{"compound": "orthorhombic C10H6Br2O", "space_group": "P2_12_12_1", "method": "r²SCAN+rVV10", "electrons per atom (filled shells, C 2p)": 2.7, "band centre from the valence band top (filled shells, C 2p) [eV]": -5.12, "electrons per atom (filled shells, H 1s)": 0.6, "band centre from the valence band top (filled shells, H 1s) [eV]": -6.29, "electrons per atom (filled shells, O 2p)": 4.6, "band centre from the valence band top (filled shells, O 2p) [eV]": -5.74}
{"compound": "C5H5NO4S", "space_group": "P212121", "method": "r²SCAN+rVV10 shifted to the HSE06 gap", "refractive index at long wavelengths": 1.76, "electronic permittivity": 3.10, "refractive index at 589 nm": 1.80, "birefringence at long wavelengths": 0.306, "birefringence at 589 nm": 0.342, "Abbe number": 29}